Computed values

* AlYH₆ in R3̄m: PET-MAD-S 1.6 (machine-learned potential) lowest optical phonon at the zone centre (negative if imaginary) -244.7 cm⁻¹
* Cs2NaC6N9 in P63/m, (10-10) surface, ending in N over Cs2C2N2, from the bulk band edges: r2SCAN surface ionization energy 5.8 eV
* R-3c Ba3W2O9(01-12) on Ama2 Sr2GeSe4(010): r2SCAN+rVV10 with HSE06 band edges valence offset (film less substrate) -2.55 eV, conduction offset (film less substrate) -0.26 eV
* monoclinic K₂TeBr₆, (102̄) facet: r2SCAN+rVV10 surface ionization energy 6.4 eV
* BaMgAsH in P4/nmm: PBEsol+D3 lowest optical phonon at the zone centre (negative if imaginary) 81.50 cm⁻¹
* Ca₃BN₃ in P4/mmm: HSE06 + spin-orbit coupling undoped Seebeck coefficient with scattering by density of states (900 K) -684 μV/K
* Ge₃N₄ in P31c: r2SCAN nearest neighbours (Ge–N) 1.82 Å
* Pb3MgSe4 in R-3m: GFN1-xTB (tight binding) bulk modulus 81 GPa
* YLaBa₃S₆ in R3̄c: r2SCAN+rVV10 bulk over shear modulus 1.70, longitudinal sound speed 4.51 km/s, transverse sound speed 2.59 km/s, mean sound speed 2.87 km/s, Debye temperature 281 K, minimum lattice thermal conductivity 0.58 W/(m K)
* GaNb3O9 in Pmc21, interstitial C: the study of a defect (r2SCAN, against HSE06's band edges) defect's formation energy in mid-gap, under the growth that favours it -2.15 eV, interstitial's formation energy in mid-gap, from its element -2.15 eV
* ScZnAg₂F₇ in Imm2, mobile electrons: r2SCAN + spin-orbit coupling highest power factor over relaxation time (300 K) 3.2 ×10¹⁰ W/(m K² s), highest power factor over relaxation time (600 K) 8.8 ×10¹⁰ W/(m K² s), highest power factor over relaxation time (900 K) 16 ×10¹⁰ W/(m K² s)
* CaMg3Ga2 in Immm: r2SCAN electrons per atom (filled shells, Ga 4s) 1.6, band centre from the Fermi level (filled shells, Ga 4s) -6.21 eV, electrons per atom (filled shells, Ga 4p) 3.6, band centre from the Fermi level (filled shells, Ga 4p) -1.87 eV
* Mn₄CuO₈ in C2/m: r2SCAN+U energy above hull 53 meV/atom, density 4.51 g/cm³
* CaNi4Bi12 in Im-3: r2SCAN+rVV10 interband ε2 (3 eV) 19, interband ε2 (5 eV) 5.3
* PtRh₆W₅ in Immm: r2SCAN reflectance (450 nm) 61 %, reflectance (550 nm) 65 %, reflectance (633 nm) 66 %, reflectance (650 nm) 66 %
* beta-MnSe, (110) facet, MnSe-terminated, with MnSe beneath: r2SCAN outer atoms move out from slab middle (Mn) -0.55 Å, outer atoms move out from slab middle (Se) 0.15 Å
* NdRbTe₂ in R3̄m: r2SCAN + spin-orbit coupling undoped Seebeck coefficient (a, 900 K) -49 μV/K, undoped Seebeck coefficient (c, 900 K) -537 μV/K
* AgCaBaF₇ in P2₁/c: r2SCAN shifted to the HSE06 gap onset of direct absorption at 1 per μm 2.80 eV, calculated onset above band gap 0.02 eV, onset of direct absorption at 10 per μm 3.06 eV, direct absorption at 589 nm 0.00 per μm, efficiency of an ideal solar cell 0.5 μm thick by direct absorption 4.3 %
* Ag2CdGeS4 in Pmn21, Ag migration by the vacancy mechanism, charge: 1, path: the easiest: HSE06 on a learned potential's paths migration barrier 0.58 eV
* SbSiTe₃ in R3̄, at 300 kelvin: r2SCAN+rVV10 median speed (heat carriers along the best direction) 1.3 km/s, median lifetime (heat carriers along the best direction) 19 ps
* VAg6In in P4/mmm: r2SCAN (remark: not the ground state) calculated band gap 0.0 eV
* MgCN₂ in R3̄m, uniaxial strain ∥ [112̄0]: -1%: MS1 volume 11 Å³ per atom
* La3AuZn2 in P4/mmm, (110) surface, 7.9 Å film: HSE06 (remark: doubtful) density of states within about 0.2 eV of the Fermi level 0.861 states/eV per atom
* SrCa2F7 in C2/m: r2SCAN bulk modulus 71 GPa